DFT results

AuZnO2 (R-3m) by r2SCAN (remark: metallic, and in good metals electrons carry most of the heat) → bulk/shear modulus ratio 3.65, longitudinal sound velocity 4.52 km s⁻¹, transverse wave speed c_T 2.03 km s⁻¹, mean acoustic wave velocity 2.29 km s⁻¹, Debye characteristic temperature 296 K, minimum lattice contribution to the thermal conductivity 0.90 W/mK
SnZr2 (Pnma) by r2SCAN (remark: metallic, and in good metals electrons carry most of the heat) → bulk/shear modulus ratio 2.12, longitudinal sound velocity 4.93 km s⁻¹, transverse wave speed c_T 2.65 km s⁻¹, mean acoustic wave velocity 2.96 km s⁻¹, Debye characteristic temperature 313 K, minimum lattice contribution to the thermal conductivity 0.72 W/mK
IrRuCaAs2 (I-4m2) by r2SCAN (remark: metallic, and in good metals electrons carry most of the heat) → bulk/shear modulus ratio 3.54, longitudinal sound velocity 3.70 km s⁻¹, transverse wave speed c_T 1.68 km s⁻¹, mean acoustic wave velocity 1.89 km s⁻¹, Debye characteristic temperature 212 K, minimum lattice contribution to the thermal conductivity 0.56 W/mK
MoSrSiO5 (C2/c) by r2SCAN+U → bulk/shear modulus ratio 2.31, longitudinal sound velocity 6.63 km s⁻¹, transverse wave speed c_T 3.47 km s⁻¹, mean acoustic wave velocity 3.88 km s⁻¹, Debye characteristic temperature 494 K, minimum lattice contribution to the thermal conductivity 1.4 W/mK
Zn2Ir2NiCoTa2 (P-4m2) by r2SCAN (remark: metallic, and in good metals electrons carry most of the heat) → bulk/shear modulus ratio 3.87, longitudinal sound velocity 4.62 km s⁻¹, transverse wave speed c_T 2.02 km s⁻¹, mean acoustic wave velocity 2.28 km s⁻¹, Debye characteristic temperature 282 K, minimum lattice contribution to the thermal conductivity 0.83 W/mK
Ta2Ti3B6 (Cmmm) by r2SCAN (remark: metallic, and in good metals electrons carry most of the heat) → bulk/shear modulus ratio 1.16, longitudinal sound velocity 8.15 km s⁻¹, transverse wave speed c_T 5.16 km s⁻¹, mean acoustic wave velocity 5.68 km s⁻¹, Debye characteristic temperature 779 K, minimum lattice contribution to the thermal conductivity 2.2 W/mK
Zn2Mg2Sc3 (C2/m) by r2SCAN (remark: metallic, and in good metals electrons carry most of the heat) → bulk/shear modulus ratio 1.64, longitudinal sound velocity 5.51 km s⁻¹, transverse wave speed c_T 3.19 km s⁻¹, mean acoustic wave velocity 3.54 km s⁻¹, Debye characteristic temperature 386 K, minimum lattice contribution to the thermal conductivity 0.89 W/mK
NdFe4B4 (P42/n) by r2SCAN (remark: metallic, and in good metals electrons carry most of the heat) → bulk/shear modulus ratio 1.41, longitudinal sound velocity 6.64 km s⁻¹, transverse wave speed c_T 4.01 km s⁻¹, mean acoustic wave velocity 4.43 km s⁻¹, Debye characteristic temperature 596 K, minimum lattice contribution to the thermal conductivity 1.7 W/mK
YNiSO7H3 (Pnma) by r2SCAN+U → bulk/shear modulus ratio 1.93, longitudinal sound velocity 6.04 km s⁻¹, transverse wave speed c_T 3.34 km s⁻¹, mean acoustic wave velocity 3.73 km s⁻¹, Debye characteristic temperature 515 K, minimum lattice contribution to the thermal conductivity 1.5 W/mK
AuYLa (P4/nmm) by r2SCAN (remark: metallic, and in good metals electrons carry most of the heat) → bulk/shear modulus ratio 3.39, longitudinal sound velocity 3.16 km s⁻¹, transverse wave speed c_T 1.46 km s⁻¹, mean acoustic wave velocity 1.64 km s⁻¹, Debye characteristic temperature 158 K, minimum lattice contribution to the thermal conductivity 0.35 W/mK
InK3P2 (Ibam) by r2SCAN+rVV10 → bulk/shear modulus ratio 1.85, longitudinal sound velocity 3.70 km s⁻¹, transverse wave speed c_T 2.07 km s⁻¹, mean acoustic wave velocity 2.31 km s⁻¹, Debye characteristic temperature 219 K, minimum lattice contribution to the thermal conductivity 0.44 W/mK
Cu2UO10P2 (C2/m) by r2SCAN → bulk/shear modulus ratio 2.45, longitudinal sound velocity 5.19 km s⁻¹, transverse wave speed c_T 2.67 km s⁻¹, mean acoustic wave velocity 2.99 km s⁻¹, Debye characteristic temperature 378 K, minimum lattice contribution to the thermal conductivity 1.1 W/mK
C7H7BrO (P21) by r2SCAN+rVV10 → bulk/shear modulus ratio 2.32, longitudinal sound velocity 3.31 km s⁻¹, transverse wave speed c_T 1.73 km s⁻¹, mean acoustic wave velocity 1.94 km s⁻¹, Debye characteristic temperature 264 K, minimum lattice contribution to the thermal conductivity 0.79 W/mK
chalcophanite (ZnMn3O7·3H2O) by r2SCAN+U+rVV10 → bulk/shear modulus ratio 1.97, longitudinal sound velocity 6.29 km s⁻¹, transverse wave speed c_T 3.46 km s⁻¹, mean acoustic wave velocity 3.85 km s⁻¹, Debye characteristic temperature 566 K, minimum lattice contribution to the thermal conductivity 1.8 W/mK
ordered HfRhCuIn0.5Al0.5 (P-4m2) by r2SCAN (remark: metallic, and in good metals electrons carry most of the heat) → bulk/shear modulus ratio 3.37, longitudinal sound velocity 4.61 km s⁻¹, transverse wave speed c_T 2.13 km s⁻¹, mean acoustic wave velocity 2.39 km s⁻¹, Debye characteristic temperature 284 K, minimum lattice contribution to the thermal conductivity 0.78 W/mK
Nd2BaS4 (Pnma) by r2SCAN+rVV10 → bulk/shear modulus ratio 1.67, longitudinal sound velocity 4.11 km s⁻¹, transverse wave speed c_T 2.37 km s⁻¹, mean acoustic wave velocity 2.64 km s⁻¹, Debye characteristic temperature 262 K, minimum lattice contribution to the thermal conductivity 0.55 W/mK